* CeCr₂B₆ (space group Immm): DFT-r2SCAN avg. Bader vol. (Ce) 16.6 Å^3, avg. Bader vol. (Cr) 8.6 Å^3, avg. Bader vol. (B) 8.2 Å^3
* V₃Cu₂ (space group I4/mmm): DFT-r2SCAN avg. Bader vol. (V) 12.2 Å^3, avg. Bader vol. (Cu) 13.6 Å^3
* Y₂Cu₂SnGe (space group P3m1): DFT-r2SCAN avg. Bader vol. (Y) 15.7 Å^3, avg. Bader vol. (Cu) 17.9 Å^3, avg. Bader vol. (Sn) 28.6 Å^3, avg. Bader vol. (Ge) 25.1 Å^3
* GaSn (space group Cmcm): DFT-r2SCAN avg. Bader vol. (Ga) 19.4 Å^3, avg. Bader vol. (Sn) 27.0 Å^3
* Ba6AsN2Br3 (space group C2/m): r²SCAN+rVV10 avg. Bader vol. (Ba) 28.4 Å^3, avg. Bader vol. (As) 42.9 Å^3, avg. Bader vol. (N) 22.2 Å^3, avg. Bader vol. (Br) 40.7 Å^3
* FeRhPtZn (space group F4̄3m): DFT-r2SCAN avg. Bader vol. (Fe) 9.9 Å^3, avg. Bader vol. (Rh) 16.0 Å^3, avg. Bader vol. (Pt) 18.7 Å^3, avg. Bader vol. (Zn) 10.2 Å^3
* PdF₂ (space group P3₁21): DFT-r2SCAN avg. Bader vol. (Pd) 19.7 Å^3, avg. Bader vol. (F) 12.8 Å^3
* Y₂Cr₄Al₃C₃ (space group C2/c): DFT-r2SCAN avg. Bader vol. (Y) 14.0 Å^3, avg. Bader vol. (Cr) 11.4 Å^3, avg. Bader vol. (Al) 18.9 Å^3, avg. Bader vol. (C) 11.8 Å^3
* SrHfCu₄Al₂ (space group P6̄m2): DFT-r2SCAN avg. Bader vol. (Sr) 20.2 Å^3, avg. Bader vol. (Hf) 14.2 Å^3, avg. Bader vol. (Cu) 20.7 Å^3, avg. Bader vol. (Al) 12.2 Å^3
* VMnAs (space group Pnma): DFT-r2SCAN avg. Bader vol. (V) 11.5 Å^3, avg. Bader vol. (Mn) 12.1 Å^3, avg. Bader vol. (As) 20.3 Å^3
* Cr₃SiB₄ (space group Pmmm): DFT-r2SCAN avg. Bader vol. (Cr) 8.5 Å^3, avg. Bader vol. (Si) 10.7 Å^3, avg. Bader vol. (B) 7.6 Å^3
* Sr2Au3Al4Sb (space group P-4m2): DFT-r2SCAN avg. Bader vol. (Sr) 19.1 Å^3, avg. Bader vol. (Au) 35.5 Å^3, avg. Bader vol. (Al) 11.1 Å^3, avg. Bader vol. (Sb) 32.4 Å^3
* ordered Mg₀.₂₅Zn₀.₇₅O (space group Pmn2₁): DFT-r2SCAN avg. Bader vol. (Mg) 5.0 Å^3, avg. Bader vol. (Zn) 10.6 Å^3, avg. Bader vol. (O) 14.4 Å^3
* W2O3(PO4)2 (space group Pnnm): DFT-r2SCAN avg. Bader vol. (W) 8.9 Å^3, avg. Bader vol. (P) 2.7 Å^3, avg. Bader vol. (O) 15.1 Å^3
* Cs₄CeY₃Se₈ (space group R3̄m): r²SCAN+rVV10 avg. Bader vol. (Cs) 37.3 Å^3, avg. Bader vol. (Ce) 21.2 Å^3, avg. Bader vol. (Y) 15.6 Å^3, avg. Bader vol. (Se) 38.3 Å^3
* Y₃Nb₂Al₉ (space group Immm): DFT-r2SCAN avg. Bader vol. (Y) 16.6 Å^3, avg. Bader vol. (Nb) 21.9 Å^3, avg. Bader vol. (Al) 20.3 Å^3
* YAg₂SnS₄ (space group P2/m): DFT-r2SCAN avg. Bader vol. (Ag) 18.6 Å^3, avg. Bader vol. (Y) 14.3 Å^3, avg. Bader vol. (Sn) 18.1 Å^3, avg. Bader vol. (S) 24.6 Å^3
* GdPSe3S (space group P-1): r²SCAN+rVV10 avg. Bader vol. (Gd) 17.4 Å^3, avg. Bader vol. (P) 13.5 Å^3, avg. Bader vol. (Se) 32.4 Å^3, avg. Bader vol. (S) 28.3 Å^3
* NaNi4S2 (space group Cmmm): DFT-r2SCAN avg. Bader vol. (Na) 9.5 Å^3, avg. Bader vol. (Ni) 11.2 Å^3, avg. Bader vol. (S) 22.9 Å^3
* V₂MoO₈ (space group Cmm2): r²SCAN+rVV10 avg. Bader vol. (V) 6.7 Å^3, avg. Bader vol. (Mo) 8.8 Å^3, avg. Bader vol. (O) 14.5 Å^3
* Tl₂SmP₂S₇ (space group C2/c): r²SCAN+rVV10 avg. Bader vol. (Tl) 31.5 Å^3, avg. Bader vol. (Sm) 17.7 Å^3, avg. Bader vol. (P) 9.9 Å^3, avg. Bader vol. (S) 28.3 Å^3
* Ca₂GaSnN (space group P2₁/m): DFT-r2SCAN avg. Bader vol. (Ca) 14.5 Å^3, avg. Bader vol. (Ga) 20.6 Å^3, avg. Bader vol. (Sn) 42.3 Å^3, avg. Bader vol. (N) 19.9 Å^3
* Cs₂Ru₂OF₁₀ (space group P2/c): DFT-r2SCAN avg. Bader vol. (Cs) 35.4 Å^3, avg. Bader vol. (Ru) 9.4 Å^3, avg. Bader vol. (O) 13.5 Å^3, avg. Bader vol. (F) 15.6 Å^3
* Pd2Pt3Cu (space group C2/c): DFT-r2SCAN avg. Bader vol. (Pd) 14.2 Å^3, avg. Bader vol. (Pt) 16.2 Å^3, avg. Bader vol. (Cu) 10.7 Å^3